Calculated properties

compound & space group & system & method & remark & result \\
\hline
La$_{2}$SrO$_{4}$ & Pnma & - & r2SCAN meta-GGA & - & frequency of the most intense IR-active phonon 232 1/cm; I$_{IR}$ of the strongest band 1308 km/mol; IR intensity summed over all modes 6106 km/mol; max. polar LO freq. 568 1/cm \\
MgBaAsH & P3m1 & - & r2SCAN meta-GGA & - & G-modulus 28.7 GPa; Young's modulus 69.9 GPa; Poisson coefficient 0.22; mass per unit volume 4.38 g cm⁻³; incompressibility K 37.4 GPa; universal elastic anisotropy (A$_{U}$) 0.99 \\
Cu3Au-type InNi$_{3}$ & - & - & r2SCAN meta-GGA & - & volume 13 Å^3/atom \\
AuNi2IO6 & R3 & on the lattice of AgNi2IO6 & DFT (PBEsol) & doubtful & spin polarization near the Fermi level -37.31 % \\